r2SCAN run on Ti3Ge [I-4] finished: unit cell volume = 534.7 Å³, number of formula units Z = 8
rVV10 run on C4H4TlI3N2 [P-1] finished: unit cell volume = 565.3 Å³, number of atoms in the cell = 28
LDA run on AgCdPS4 [I-4] finished: unit cell volume = 312.6 Å³, number of atoms in the cell = 14, volume per atom = 22.33 Å³
Stillinger-Weber (force field) run on ordered Zn0.75Cd0.25Te [P-43m] finished: unit cell volume (8 atoms) = 237.5 Å³
r²SCAN-L run on TiPd2Zn [I4/mmm] finished: unit cell volume (Z = 2) = 118.4 Å³
r2SCAN run on marcasite-type OsP2 finished: unit cell volume = 88.68 Å³, number of formula units Z = 2, volume per atom = 14.78 Å³
r2SCAN run on TaNb2Pt3Al6 [Cmmm] finished: unit cell volume (24 atoms) = 372.1 Å³
r2SCAN run on RbPdO6Br [P312] finished: unit cell volume = 138.6 Å³, number of atoms in the cell = 9, volume per atom = 15.40 Å³
r²SCAN+rVV10 run on Tl2Zn3Se4 [P-4m2] finished: unit cell volume (9 atoms) = 223.2 Å³
AM05 run on rock-salt ScN finished: unit cell volume = 89.35 Å³, number of atoms in the cell = 8
r²SCAN+rVV10 run on Ba11AlAs9 [Iba2] finished: unit cell volume = 2798 Å³, number of atoms in the cell = 84
PBEsol run on Sn2Ta2O7 [C2/m] finished: unit cell volume (Z = 2) = 301.1 Å³
r2SCAN run on K2CuF5 [P4/mmm] finished: unit cell volume (8 atoms) = 130.6 Å³
r2SCAN run on V3Ni2N [P4_132] finished: unit cell volume = 257.0 Å³, number of formula units Z = 4
PBEsol run on GeSi2C2Sn [Cm] finished: unit cell volume = 180.5 Å³, number of formula units Z = 2
r2SCAN run on TlFeO3 [P6_3/mmc] finished: unit cell volume = 125.0 Å³, number of formula units Z = 2
r2SCAN run on CeCo2As2 [I4/mmm] finished: unit cell volume (10 atoms) = 165.8 Å³, volume per atom = 16.58 Å³
r2SCAN run on TiNbGe [P-62m] finished: unit cell volume = 148.0 Å³, number of formula units Z = 3
r²SCAN+SOC run on SrMgPt2Al [I-4m2] finished: unit cell volume = 204.5 Å³, number of atoms in the cell = 10, volume per atom = 20.45 Å³
WC run on Ge [P6_3/mmc] finished: unit cell volume (4 atoms) = 75.63 Å³, volume per atom = 18.91 Å³
HSE06 run on TlHgO2Cl [C2/m] finished: unit cell volume = 393.0 Å³, number of atoms in the cell = 20
r2SCAN run on SnGeSeTe [R3m] finished: unit cell volume (hexagonal axes) = 338.9 Å³, number of formula units Z = 3
r²SCAN+rVV10 run on C13H13N3O6 [P-1] finished: unit cell volume (70 atoms) = 632.1 Å³
r²SCAN+rVV10 run on Ti6W3Hg [R3m] finished: unit cell volume (hexagonal axes) = 489.0 Å³, number of formula units Z = 3